Computed values

formula & space group & case & theory & remark & result & lab value \\
\hline
1T-SnSe2 & P-3m1 & +1.5% biaxial strain in the (10-10) plane & r2SCAN+rVV10 & - & hole mass (harmonic mean over directions) 1.227 m_e; energy relative to the unstrained cell 2.381 meV/atom; mean in-plane stress, positive in tension 1.013 GPa & - \\
LiRuIn2 & Fm-3m & (100) surface, ending in half a plane of In over LiRu & r2SCAN meta-GGA & - & surface energy 1.25 J/m2 & - \\
film of W$_2$C(010) (Pbcn) on BN(110) (F-43m) & - & - & r2SCAN+rVV10 with HSE06 band edges & this method failed a lab check: a barrier's change between two metals on one substrate & electron barrier 3.23 eV; hole barrier 2.56 eV & - \\
LaLuCu2O2Te2 & P4mm & on the lattice of LaLuCu2O2Se2 & DSH+SOC & - & computed band gap 2.02 eV & - \\
C$_{30}$H$_{24}$Cl$_2$N$_8$O$_2$ & P-1 & - & r2SCAN+rVV10 & - & mean Bader charge (C) 0.26 e; mean Bader charge (H) 0.13 e; mean Bader charge (O) -0.75 e; mean Bader charge (N) -1.11 e; mean Bader charge (Cl) -0.26 e & - \\
Zr$_5$MnRu$_4$ & P4/mmm & - & r2SCAN meta-GGA & - & states at the Fermi level 0.51 per eV per atom & - \\
Fe$_4$Ru$_8$Ga$_3$Ge & R-3m & - & r2SCAN with spin–orbit coupling & - & magnetic anisotropy constant 2.88 MJ/m³; magnetic anisotropy energy 0.95 meV per magnetic atom & - \\
barium hydride bromide & P4/nmm & conduction electrons & r2SCAN with spin–orbit coupling & - & Seebeck coefficient at 600 K (doping 1e+18 per cm³) -504 μV/K; Seebeck coefficient at 600 K (doping 1e+19 per cm³) -308 μV/K; Seebeck coefficient at 600 K (doping 1e+20 per cm³) -132 μV/K & - \\
dicalcium magnesium disilicate & P2$_1$/c & - & HSE06 hybrid DFT & - & electronic permittivity 2.73; refractive index 1.65; birefringence 0.014; reflectance below the gap 0.060; electronic polarisability 12.9 Å³ per formula unit & Ca2MgSi2O7 (akermanite, P-421m): refractive index = 1.63 (at 589 nm, single value for birefringent crystal); Ca2MgSi2O7 (åkermanite, P-421m): size of the birefringence = 0.008 \\
BaCuSeF & P4/nmm & substitutional magnesium impurity at the copper site (Mg$_{\mathrm{Cu}}$) & HSE06 hybrid DFT & further charges may be stable & transition level above valence band (+1/-1) 2.44 eV; transition level below conduction band (+1/-1) 0.11 eV & - \\
Al$_2$BiSb & I-42d & - & HSE06+D3 & - & computed band gap 1.51 eV & - \\
Sc$_3$Ni$_2$Zn & P4/mmm & - & r2SCAN meta-GGA & - & unscreened plasma energy of free electrons 4.98 eV; least unscreened plasma energy over polarisations 3.50 eV; lowest plasmon 13.54 eV; plasmonic quality −ε1/ε2 at 633 nm 0.05; sunlight absorbed by an opaque piece 42 %; daylight through a 10 nm film 47 % & - \\
Cs2AgFeCl6 & Fm-3m & - & r2SCAN with spin–orbit coupling & - & orbital moments (spins along c, Ag) 0.005 μB; orbital moments (spins along a, Ag) 0.001 μB & - \\
RbReO$_3$ & Cmmm & (010) surface & r2SCAN meta-GGA & - & surface energy 0.27 J/m2 & - \\
potassium magnesium carbonate & R-3m & - & LAK & - & computed least direct gap 4.97 eV & - \\
Ba$_2$Ir$_3$O$_{10}$ & C2/m & - & r2SCAN meta-GGA & - & states at the Fermi level 0.17 per eV per atom & - \\
ScCrN$_2$ & R-3m & - & HSE06 hybrid DFT & - & electronic permittivity 9.06; refractive index 3.01; birefringence 0.018; reflectance below the gap 0.251; electronic polarisability 6.94 Å³ per formula unit & - \\
TiNbCu$_6$ & P4/mmm & - & DFT (PBEsol) & - & elastic constant C33 195.6 GPa; elastic constant C44 102.9 GPa; Poisson's ratio (Hill average) 0.364; longitudinal speed of sound in a polycrystal 5.309 km/s; transverse speed of sound in a polycrystal 2.455 km/s; elastic Debye temperature 353.1 K & - \\
Fe$_2$NiPt$_5$ & Pbam & - & r2SCAN meta-GGA & - & volume 14.1 Å³/atom & - \\
Cs$_2$LiScBr$_6$ & R-3m & - & r2SCAN+rVV10 shifted to the HSE06 gap & - & refractive index at long wavelengths 1.84; electronic permittivity 3.37; refractive index at 589 nm 1.88; birefringence at long wavelengths 0.005; birefringence at 589 nm 0.006; Abbe number 26 & - \\
R-3m Ba3V2O8(01-15) on I-4 ZnAl2Se4(100) & - & - & r2SCAN+rVV10 & - & work of separation 0.48 J/m²; shortest distance across 1.77 Å; interface dipole -0.78 eV & - \\
AgPb$_2$Br$_5$ & C2/c & holes & HSE06 with spin–orbit coupling & - & highest power factor over relaxation time (300 K) 7.0 ×10¹⁰ W/(m K² s); highest power factor over relaxation time (600 K) 13 ×10¹⁰ W/(m K² s); highest power factor over relaxation time (900 K) 18 ×10¹⁰ W/(m K² s) & - \\
Pr$_2$NCl$_3$ & Ibam & holes & HSE06 hybrid DFT & - & highest power factor over relaxation time (300 K) 18 ×10¹⁰ W/(m K² s); highest power factor over relaxation time (600 K) 26 ×10¹⁰ W/(m K² s); highest power factor over relaxation time (900 K) 28 ×10¹⁰ W/(m K² s) & - \\
W$_2$Si & I4/mcm & - & r2SCAN meta-GGA & - & electrons per atom (filled shells, W 5d) 5.1; band centre from the Fermi level (filled shells, W 5d) -3.17 eV; electrons per atom (filled shells, Si 3p) 2.8; band centre from the Fermi level (filled shells, Si 3p) -5.45 eV & - \\
beta-silver aluminate & - & - & r2SCAN meta-GGA & - & lowest optical phonon at the zone centre (negative if imaginary) 48.98 cm⁻¹; mean electronic relative permittivity 3.854; long-wavelength refractive index (mean over directions) 1.963 & - \\
Ir$_2$CoSi & Cmcm & - & r2SCAN meta-GGA & - & field gradient Vzz (Co) 4.90 ×10²¹ V/m²; quadrupole coupling size (Co) 49.7 MHz; highest NQR line (Co) 10.6 MHz; field gradient Vzz (Si) 3.41 ×10²¹ V/m²; field gradient's asymmetry (Si) 0.96 & - \\
Zr$_5$NiSb$_3$ & P6$_3$/mcm & - & r2SCAN meta-GGA & - & density 7.85 g/cm³; energy above competing phases -38 meV/atom; cohesive energy 5.31 eV/atom; states at Fermi level 0.68 per eV per atom & - \\
Zn$_3$BeO$_4$ & Pmn2$_1$ & oxygen-site vacancy (V$_{\mathrm{O}}$), Wyckoff position 4b at (0.22, 0.68, 0.6) & r2SCAN with HSE06 band edges & further charges may be stable & zero phonon line (electron capture at charge +1) 1.81 eV; relaxation energy (electron capture at charge +1) 1.11 eV; mean phonon energy (electron capture at charge +1) 38 meV; lower bound on the Huang Rhys factor (electron capture at charge +1) 29.0; classical barrier to nonradiative capture (electron capture at charge +1) 0.11 eV; emission peak if radiative (electron capture at charge +1) 0.71 eV & - \\
FePtCuNi$_2$ & Cm & R3m ordering, 20% unlike pairs & EAM (force field) & - & volume 11.9 Å³/atom & - \\
Mg$_4$IrPd$_3$ & P4/mmm & - & r2SCAN meta-GGA & - & unscreened plasma energy of free electrons 5.65 eV; least unscreened plasma energy over polarisations 5.27 eV; lowest plasmon 15.15 eV; plasmonic quality −ε1/ε2 at 633 nm 0.65; sunlight absorbed by an opaque piece 32 %; daylight through a 10 nm film 29 % & - \\
VRh$_3$/F-terminated diamond(110) metal-semiconductor junction & - & - & r2SCAN with HSE06 band edges & this method failed its lab check & electron barrier 1.05 eV; hole barrier 4.25 eV & - \\
Mg$_6$Pd$_{10}$Cu & P-31m & - & r2SCAN meta-GGA & - & mean Bader charge (Mg) 1.59 e; mean Bader charge (Pd) -0.95 e; mean Bader charge (Cu) -0.03 e & - \\